Crystal, Symmetry, Theory, Reflectivity (450 nm) [%], Reflectivity (550 nm) [%], Reflectivity (633 nm) [%], Reflectivity (650 nm) [%]
La4GaTeS2, No. 10, r2SCAN+rVV10, 24, 30, 37, 38
ZrCo3Si2, P6/mmm, DFT-r2SCAN, 49, 51, 51, 50
Ta4SiP, No. 124, DFT-r2SCAN, 51, 52, 51, 50
Y2Ag2Au, No. 139, DFT-r2SCAN, 41, 46, 53, 52